Simulation summary

formula & symmetry & functional & result \\
\hline
monoclinic RbNp₂SbS₈ & Cm, No. 8 & r²SCAN+rVV10 & magnetic moment on the neptunium atom 2.93 Bohr magnetons \\
orthorhombic HfCoSi & Pnma, No. 62 & r2SCAN meta-GGA & magnetic moment on the cobalt atom 0.80 Bohr magnetons \\
delta-Eu₂Si₂O₇ & Pnma, No. 62 & r2SCAN meta-GGA & magnetic moment on the europium atom 5.94 Bohr magnetons \\
monoclinic Ba₄AgBi & C2/c, No. 15 & r2SCAN meta-GGA & magnetic moment on the silver atom 0.07 Bohr magnetons \\
TiFe4Zn & F-43m & r2SCAN meta-GGA & magnetic moment on the titanium atom -1.23 Bohr magnetons; magnetic moment on the iron atom 2.44 Bohr magnetons; magnetic moment on the zinc atom -0.11 Bohr magnetons \\
Rb4CrSe4 & P42/nmc & r²SCAN+rVV10 & magnetic moment on the chromium atom 2.04 Bohr magnetons; magnetic moment on the selenium atom -0.05 Bohr magnetons \\
tetragonal ZrCoRu₂C & P4/mmm, No. 123 & r2SCAN meta-GGA & magnetic moment on the zirconium atom -0.11 Bohr magnetons; magnetic moment on the cobalt atom 1.10 Bohr magnetons; magnetic moment on the ruthenium atom 0.15 Bohr magnetons \\
rhombohedral CaTiSn(PO₄)₃ & R3c, No. 161 & r²SCAN+U & magnetic moment on the titanium atom 0.71 Bohr magnetons \\
cubic FeRhPdCu & F4̄3m, No. 216 & r2SCAN meta-GGA & magnetic moment on the iron atom 3.42 Bohr magnetons; magnetic moment on the rhodium atom 0.76 Bohr magnetons; magnetic moment on the palladium atom 0.34 Bohr magnetons \\
CeNbO4 & I41/a & r²SCAN+U & magnetic moment on the cerium atom 0.95 Bohr magnetons \\
monoclinic Y₆Zn₂S & P2₁/c, No. 14 & r2SCAN meta-GGA & magnetic moment on the zinc atom -0.07 Bohr magnetons \\
monoclinic Tl₂Np₂ZrSe₆ & C2/m, No. 12 & r²SCAN+rVV10 & magnetic moment on the neptunium atom 3.66 Bohr magnetons; magnetic moment on the zirconium atom 0.09 Bohr magnetons \\
monoclinic Ce₃TcI₃ & P2₁/m, No. 11 & r²SCAN+rVV10 & magnetic moment on the technetium atom -0.14 Bohr magnetons \\
monoclinic La₈CoRh₂ & C2/m, No. 12 & r2SCAN meta-GGA & magnetic moment on the cobalt atom 0.11 Bohr magnetons \\
C-type Pu₂O₃ & - & r²SCAN+U & magnetic moment on the oxygen atom -0.05 Bohr magnetons \\
hexagonal YNi₃Si₂ & P6/mmm, No. 191 & r2SCAN meta-GGA & magnetic moment on the yttrium atom 0.04 Bohr magnetons; magnetic moment on the nickel atom 0.24 Bohr magnetons \\
rhombohedral NaTl₂V₃F₁₂ & R3̄m, No. 166 & r²SCAN+U & magnetic moment on the vanadium atom 1.52 Bohr magnetons \\
tetragonal MoPd₆Sn & P4/mmm, No. 123 & r2SCAN meta-GGA & magnetic moment on the molybdenum atom 1.27 Bohr magnetons \\
NaSrFeF6 & P212121 & r²SCAN+U & magnetic moment on the iron atom 4.08 Bohr magnetons \\
orthorhombic Fe₆CoPd₅ & Immm, No. 71 & r2SCAN meta-GGA & magnetic moment on the cobalt atom 1.90 Bohr magnetons \\
monoclinic Hg₂InF₈ & C2/m, No. 12 & r²SCAN+rVV10 & magnetic moment on the mercury atom 0.17 Bohr magnetons \\
orthorhombic Fe₃Co & Immm, No. 71 & r2SCAN meta-GGA & magnetic moment on the cobalt atom 1.93 Bohr magnetons \\
monoclinic NiP₄O₁₁ & P2₁/c, No. 14 & r²SCAN+U & magnetic moment on the nickel atom 1.75 Bohr magnetons \\
VRuRhGa & F-43m & r2SCAN meta-GGA & magnetic moment on the vanadium atom 0.99 Bohr magnetons; magnetic moment on the ruthenium atom -0.14 Bohr magnetons; magnetic moment on the rhodium atom 0.08 Bohr magnetons \\